Simulation summary

HSE06 + spin-orbit coupling predicts that electrons in B2 IrAl (Pm-3m) has an absolute Seebeck coefficient S(T = 300 K) at doping level N = 1e+18 cm⁻³ of -3 μV K⁻¹, an absolute Seebeck coefficient S(T = 300 K) at doping level N = 1e+19 cm⁻³ of -3 μV K⁻¹, an absolute Seebeck coefficient S(T = 300 K) at doping level N = 1e+20 cm⁻³ of -3 μV K⁻¹ and an absolute Seebeck coefficient S(T = 300 K) at doping level N = 1e+21 cm⁻³ of -3 μV K⁻¹.
HSE06 + spin-orbit coupling gives holes in LaBi5O9 (Cm) an absolute Seebeck coefficient S(T = 300 K) at doping level N = 1e+18 cm⁻³ of 699 μV K⁻¹, an absolute Seebeck coefficient S(T = 300 K) at doping level N = 1e+19 cm⁻³ of 501 μV K⁻¹, an absolute Seebeck coefficient S(T = 300 K) at doping level N = 1e+20 cm⁻³ of 300 μV K⁻¹ and an absolute Seebeck coefficient S(T = 300 K) at doping level N = 1e+21 cm⁻³ of 86 μV K⁻¹.
r²SCAN + spin-orbit coupling predicts that holes in chopinite Mg3(PO4)2 (P21/c) (remark: The holes are so heavy that they may hop rather than move in bands, which the calculation assumes) has an absolute Seebeck coefficient S(T = 300 K) at doping level N = 1e+18 cm⁻³ of 800 μV K⁻¹, an absolute Seebeck coefficient S(T = 300 K) at doping level N = 1e+19 cm⁻³ of 602 μV K⁻¹, an absolute Seebeck coefficient S(T = 300 K) at doping level N = 1e+20 cm⁻³ of 403 μV K⁻¹ and an absolute Seebeck coefficient S(T = 300 K) at doping level N = 1e+21 cm⁻³ of 204 μV K⁻¹.
r²SCAN + spin-orbit coupling predicts that electrons in LaNb7O12 (P21/c) (remark: The undoped crystal's own electrons and holes change the coefficient by 10 μV/K or more up to 10¹⁹ per cm³ at 600 K and up to 10²⁰ at 900 K, and the second set's often at heavier doping and lower temperature too. Those values hang on the gap, and on giving electrons and holes the same relaxation time. r2SCAN usually makes a gap too narrow. In the DFT code and without spin-orbit coupling, HSE06 gives these bands a gap of 1.21 eV) has an absolute Seebeck coefficient S(T = 300 K) at doping level N = 1e+18 cm⁻³ of -623 μV K⁻¹, an absolute Seebeck coefficient S(T = 300 K) at doping level N = 1e+19 cm⁻³ of -425 μV K⁻¹, an absolute Seebeck coefficient S(T = 300 K) at doping level N = 1e+20 cm⁻³ of -228 μV K⁻¹ and an absolute Seebeck coefficient S(T = 300 K) at doping level N = 1e+21 cm⁻³ of -45 μV K⁻¹.